First-principles data

wurtzite BeTe by G0W0 from r²SCAN (with r²SCAN's spin-orbit coupling added) => minimum vertical band gap from one-shot GW with spin-orbit coupling 3.75 eV, computed energy difference between the lowest direct and fundamental quasiparticle gaps (G₀W₀ including spin–orbit coupling) 0.61 eV
Cs4H2IBr (space group P2/m) by r²SCAN+rVV10 => mean atoms-in-molecules (AIM) basin volume for Cs 42.3 Å3, mean atoms-in-molecules (AIM) basin volume for H 23.0 Å3, mean atoms-in-molecules (AIM) basin volume for I 59.1 Å3, mean atoms-in-molecules (AIM) basin volume for Br 48.4 Å3
Mg2Ta2O7 (space group P-1), no spin by r²SCAN => formation energy per atom -3.1 eV/atom
La2AuTe (space group Cmcm) by r²SCAN+rVV10 => Re εr at 633 nm wavelength -0.55, imaginary part of the dielectric function at 633 nm 6.8
Eu2RhAl4Ge2 (space group I4/mmm) by r²SCAN => plasma frequency 2.61 eV, rms electron group velocity at EF 3.24 ×10⁵ m/s, ρ0 × λ 25.7 ×10⁻¹⁶ Ω m², lowest plasma frequency ωp 0.95 eV, maximum plasma frequency 3.12 eV, resistivity scaling figure of merit ρλ for the best axis 18.0 ×10⁻¹⁶ Ω m²
Sc2Zn3Ga4 (space group Cmce) by r²SCAN => CIELAB lightness 82, CIE 1976 a* coordinate 1, b* (CIELAB color) 2, C* (CIELAB color) 3
Zr2IrGa (space group P21/m) by r²SCAN => stiffness coefficient c44 92.6 GPa, stiffness coefficient c55 49.3 GPa, stiffness coefficient c66 91.5 GPa, stiffness coefficient c15 31.3 GPa, stiffness coefficient c25 -5.5 GPa, stiffness coefficient c35 1.3 GPa
K2HBO2 (space group Cmc21) by r²SCAN => density-of-states mass of conduction electrons 4.0 mₑ, effective density of states at the conduction band edge at room temperature 2e+20 cm⁻³, gap to the next-higher conduction band 0.00 eV, hole effective mass 6.2 mₑ, mdh* 9.2 mₑ, effective valence band density of states (300 K) 7e+20 cm⁻³
Y2AgAuS4 (space group P-6m2) by r²SCAN+rVV10 shifted to the HSE06 gap => refractive index at 589 nm (E ⊥ c) 2.33, refractive index at 589 nm for light polarized along c 2.60
Y4CuAg2Zn (space group R-3m) by r²SCAN => imaginary dielectric function ε2 (interband only) at 3 eV 7.0, imaginary dielectric function ε2 (interband only) at 5 eV 4.8
Ag4Zn4Ga (space group I4/mmm) by r²SCAN => number of electrons in occupied 4d states per Ag atom 9.8, normalized first moment of the occupied Ag 4d projected density of states about EF -5.48 eV, number of electrons in occupied 3d states per Zn atom 10, normalized first moment of the occupied Zn 3d projected density of states about EF -7.89 eV, number of electrons in occupied 4s states per Ga atom 1.5, normalized first moment of the occupied Ga 4s projected density of states about EF -6.56 eV
Cu2FeSbO6 (space group Ibca) by r²SCAN+U => formation energy per atom -1.3 eV/atom
Ca6PtAu (space group Amm2) by r²SCAN => imaginary dielectric function ε2 (interband only) at 0.5 eV 68, imaginary dielectric function ε2 (interband only) at 0.75 eV 44, imaginary dielectric function ε2 (interband only) at 1 eV 34, imaginary dielectric function ε2 (interband only) at 1.25 eV 18, imaginary dielectric function ε2 (interband only) at 1.5 eV 11, imaginary dielectric function ε2 (interband only) at 2 eV 7.6
Sr2Pt3AgGa4 (space group P-4m2) by r²SCAN => Vzz at the Sr nucleus 1.88 ×10²¹ V/m², EFG asymmetry (Sr) 0.70, size of the Sr NMR quadrupolar coupling CQ 13.9 MHz, max. NQR freq. (Sr) 2.22 MHz, Vzz at the Ag nucleus 9.71 ×10²¹ V/m², EFG asymmetry (Ag) 0.00
HgAu2SnSe3S (space group Cm) by HSE06 => computed band gap 0.9 eV
Sc2ZrNi2 (space group P4/mbm) by r²SCAN => average interband ε₂ between 800 and 2500 nm 35
PtTe2/single-layer SnS2 contact by r²SCAN+rVV10 => ideal work of separation (unrelaxed) 0.267 J m-2, out-of-plane spacing between the 2D layer and the electrode 3.377 angstrom, WF of the contact 4.375 eV, change in E_vac after adding the 2D layer 0.797 eV
Bi substituting for Si at the PtSi(001)/Si(001) interface, 0.84×10¹⁴ per cm² by HSE06 (remark: the reference site may not be converged; an idealized interface; the same calculation in r2SCAN failed its lab check) => E(impurity at interface) − E(impurity in bulk Si) -1.38 eV, E(solute at interface) − E(solute in bulk PtSi) -2.23 eV, dopant energy difference (PtSi interior minus Si interior) 0.85 eV
PbHS (space group P21/c) by r²SCAN+SOC => VB spin splitting 0.00 meV, linear-in-k valence-band spin-splitting parameter 0.00 eV Å, spin-splitting energy ΔE (CB) 0.00 meV, CB spin-splitting coefficient α 0.00 eV Å
Na3LiTc2O6 (space group C2/m) by r²SCAN => energy above the hull (EAH) 0.0 meV per atom, cohesive energy of the solid 4.74 eV/atom, ρ 4.76 g/cc
Ba2YCu2InO7 (space group P4/mmm) by r²SCAN+U => magnetic moment 0.0 Bohr magnetons per atom
melt-quenched amorphous Hf0.91Sc0.09O1.21N0.5 by r²SCAN+rVV10 (remark: a learned potential made the glass) => mass density 9.403 g/cc, Young modulus 166.370 GPa, ⟨CN_cation⟩ 6.035, average bond distance 2.128 angstrom, formation energy -3.111 eV/atom
Co6PtNi5 (space group Immm) by r²SCAN => unit-cell edge length a 3.489 angstrom, b 7.308 angstrom, cell parameter along the c axis 10.47 angstrom, ρ 10.48 g/cc, average nearest-neighbor distance 2.443 angstrom
amorphous Si2N2O, H on O's site, mean over sites by HSE06 (remark: this method failed its lab check in oxides; a learned potential made the glass) => (+1/0) donor level above the valence band 2.64 eV, (+1/0) donor level below the conduction band 2.05 eV, (0/-1) acceptor level above the valence band 2.26 eV, (0/-1) acceptor level below the conduction band 2.43 eV, (+1/-1) transition level above the valence band 2.45 eV, (+1/-1) transition level below the conduction band 2.24 eV
CsAuCl3 (space group Pm-3m) by r²SCAN+rVV10 => imaginary dielectric function ε2 (interband only) at 3 eV 0.74, imaginary dielectric function ε2 (interband only) at 5 eV 1.2
Cu2GeSe2S (space group Imm2) by r²SCAN => stiffness coefficient c44 44.0 GPa, stiffness coefficient c55 43.1 GPa, stiffness coefficient c66 20.8 GPa
PrNiO3 perovskite (space group Pnma) by r²SCAN => TC (4f magnetic moments excluded) 413 K, MFA critical temperature neglecting the 4f magnetic moments 722 K, Weiss constant θ without 4f-electron moments 722 K, magnon energy bandwidth 989 meV
SnGeSTe (space group Pm), 2D sheet, 1 layer by r²SCAN => hole effective mass mh* harmonically averaged over directions 0.152 mₑ
La3RhPd2In2Sn (space group Amm2) by r²SCAN => Vzz at the In nucleus -6.63 ×10²¹ V/m², EFG asymmetry (In) 0.22, size of the In NMR quadrupolar coupling CQ 124 MHz, max. NQR freq. (In) 20.5 MHz, Vzz at the Sn nucleus -10.5 ×10²¹ V/m², EFG asymmetry (Sn) 0.82
monoclinic HfO2 (space group P21/c), substitutional niobium on the hafnium site next to the hydrogen interstitial (Nb(Hf)–H(i)) by PBE0 => Eb (positive = bound) for Nb(Hf)^+1 + H(i)^+1 ⇌ (Nb(Hf)-H(i))^+2 -0.15 eV, Eb (positive = bound) for Nb(Hf)^0 + H(i)^+1 ⇌ (Nb(Hf)-H(i))^+1 0.08 eV, Eb (positive = bound) for Nb(Hf)^+1 + H(i)^-1 ⇌ (Nb(Hf)-H(i))^0 0.88 eV, Eb (positive = bound) for Nb(Hf)^0 + H(i)^-1 ⇌ (Nb(Hf)-H(i))^-1 0.36 eV, Eb (positive = bound) for Nb(Hf)^-1 + H(i)^-1 ⇌ (Nb(Hf)-H(i))^-2 -0.12 eV
SrCa4Se5 (space group C2/m), at 600 K by r²SCAN+rVV10 => lattice thermal conductivity 4.2 W/m-K, phonon thermal conductivity of the isotopically pure crystal 4.3 W/m-K, lattice thermal conductivity including grain-boundary scattering (100 nm grains) 3.1 W/m-K, thermal diffusivity due to phonons 2.7 mm²/s, isochoric heat capacity per unit volume 1.53 MJ/(m³ K), specific-heat-weighted anharmonic phonon linewidth in percent of frequency 2.2
Zr2P3S (space group P4mm) by r²SCAN => DOS at the Fermi level 0.18 per eV per atom